First-principles data

[AM05] Ta5WCr4 (P4/mmm, tetragonal) (remark: doubtful: it includes the strain energy of another functional's geometry): formation energy = -0.01 eV/atom
[r²SCAN+rVV10] AsS2 (P2_1, monoclinic): average QTAIM charge of As = 0.88 e, average QTAIM charge of S = -0.44 e
[r²SCAN+rVV10] CaO2 (C2/c): bulk elastic modulus = 102 GPa
[r2SCAN meta-GGA] Ru5Si3 (Pbam), dilute Ga solute (remark: it replaces Si): enthalpy of solution at saturation = 0.62 eV, volume change = 2.2 Å³ per solute atom
[r2SCAN meta-GGA] PtGeSe (Pca2_1, orthorhombic): maximum longitudinal piezoelectric stress coefficient = 0.26 C/m², maximum longitudinal piezoelectric strain coefficient = 1.8 pC/N, largest shear component of the piezoelectric strain tensor = 3.4 pC/N, absolute hydrostatic piezoelectric constant dh = 0.4 pC/N, largest longitudinal piezoelectric voltage constant = 8.2 mV m/N, maximum thickness-mode electromechanical coupling coefficient k_t² = 0.1 %
[r2SCAN meta-GGA] Y3Ge2 (P4/mbm, tetragonal): Curie point = 50 K, TMF = 65 K, ΘCW = 63 K, magnon bandwidth W = 245 meV
[r2SCAN meta-GGA] Y5Ir4Au (P4/mmm, tetragonal): Y 4d projected DOS at the Fermi level (states/eV per Y atom) = 0.25, Ir 5d projected DOS at the Fermi level (states/eV per Ir atom) = 0.18, Au 5d projected DOS at the Fermi level (states/eV per Au atom) = 0.075
[r²SCAN + SOC] alpha-germanium telluride (remark: The undoped crystal's own electrons and holes change the coefficient by 10 μV/K or more up to 10¹⁸ per cm³ at 600 K and up to 10¹⁹ at 900 K, and the second set's often at heavier doping and lower temperature too. Those values hang on the gap, and on giving electrons and holes the same relaxation time. r2SCAN usually makes a gap too narrow. HSE06 gives these bands a gap of 0.61 eV): a-axis Seebeck coefficient αa (undoped, T = 300 K) = 249 μV K⁻¹, a-axis Seebeck coefficient αa (undoped, T = 600 K) = 117 μV K⁻¹, a-axis Seebeck coefficient αa (undoped, T = 900 K) = 44 μV K⁻¹, intrinsic Seebeck coefficient along the c axis at 300 K = -398 μV K⁻¹, intrinsic Seebeck coefficient along the c axis at 600 K = -192 μV K⁻¹, intrinsic Seebeck coefficient along the c axis at 900 K = -132 μV K⁻¹
[r²SCAN+rVV10] AgHg2GaSe4 (I-42m): DOS at the Fermi level (SOC included) = 0.00 per eV per atom
[r²SCAN+U] Ca2MnNbO6 (P2_1/m, monoclinic): Mn-site Vzz = -3.20 ×10²¹ V/m², ηQ(Mn) = 0.42, modulus of the manganese nuclear quadrupole coupling e²Qq/h = 25.6 MHz, highest Mn NQR frequency = 7.42 MHz, Nb-site Vzz = -8.82 ×10²¹ V/m², ηQ(Nb) = 0.37
[r2SCAN meta-GGA] Ti3MoGa (Cmcm, orthorhombic): avg. Im ε_inter for λ from 800 to 2500 nm = 49
[r2SCAN meta-GGA] FePt2Be (P4/mmm), (102) surface, slab: large: E_ads(C) from r2SCAN = 2.49 eV, E_ads(O) from r2SCAN = -0.48 eV, r²SCAN adsorption energy difference ΔE_C* − ΔE_O* = 2.97 eV